When orthorhombic La$_5$YIn$_6$ intermetallic in Immm is calculated with r2SCAN meta-GGA, the unit cell volume is 723.6 Å³ and the number of formula units Z is 2.
When rhombohedral V$_2$CO in R3m is calculated with r2SCAN meta-GGA, the unit-cell volume (hexagonal axes, 12 atoms) is 108.7 Å³ and the volume per atom is 9.055 Å³.
When Te2SeSO8 in Cm, #8 is calculated with PET-OMAD-S (machine-learned potential), the conventional cell volume is 364.7 Å³ and the number of formula units Z is 2.
When rhombohedral barium cadmium fluoride (BaCdF$_4$) in R-3m is calculated with DFT (PBE), the unit-cell volume (hexagonal axes) is 307.2 Å³ and the number of atoms in the cell is 18.
We ran r2SCAN meta-GGA on orthorhombic Li$_2$CsBS$_3$ in Pnma and found that its cell volume (Z = 4) is 647.9 Å³.
We ran r2SCAN meta-GGA on orthorhombic cobalt nickel silicide (CoNiSi) in Pnma and found that its cell volume (Z = 4) is 127.7 Å³.
We ran HSE06 hybrid DFT on cubic potassium barium tantalum oxide (KBaTa$_2$O$_6$) in Fm-3m and found that its unit cell volume (40 atoms) is 525.6 Å³.
When monoclinic cadmium tin fluoride (CdSnF$_4$) in C2/c is calculated with DFT (PBEsol), the cell volume V (24 atoms) is 370.6 Å³ and the volume per atom is 15.44 Å³.